Computed values

* HfZr3O8 [P-42m]: PET-OMat-S (machine-learned potential) unit cell volume 137.7 Å³, number of formula units Z 1
* Pd₂Pt₂Ru₃Mn [Pmmm, no. 47]: DFT-PBEsol (remark: not the ground state) unit cell volume 110.2 Å³, number of formula units Z 1
* ferroelectric TaLiO₃: DFT-PBE unit cell volume (hexagonal axes, 30 atoms) 326.4 Å³
* BaSc2Sn3 [P-3m1]: DFT (r2SCAN) unit cell volume (12 atoms) 360.6 Å³, volume per atom 30.05 Å³
* Ga₂Ca₃P₄ [C2/c, no. 15]: r2SCAN+rVV10 unit-cell volume (36 atoms) 792.4 Å³
* SiGe₉ [Imm2, no. 44]: PET-OMat-S (machine-learned potential) unit-cell volume (20 atoms) 470.5 Å³
* Sr3Ca5In2Bi2 [Fmm2]: DFT (r2SCAN) volume of the unit cell 1755 Å³, number of formula units Z 4
* bcc In: DFT-PBEsol volume of the unit cell (2 atoms) 51.67 Å³, volume per atom 25.84 Å³
* CdRuF6 [R-3]: SevenNet-l3i5 (machine-learned potential) conventional cell volume (hexagonal axes) 376.1 Å³, number of atoms in the cell 24
* AuAg [Pmma, no. 51]: DFT (r2SCAN) cell volume (4 atoms) 69.79 Å³, volume per atom 17.45 Å³
* AgAuCd2Sb2 [P-4m2]: PET-OMAD-S (machine-learned potential) unit-cell volume (Z = 1) 140.7 Å³
* RuLi₅O₄ [C2/m, no. 12]: hybrid DFT (HSE06) cell volume 200.3 Å³, number of formula units Z 2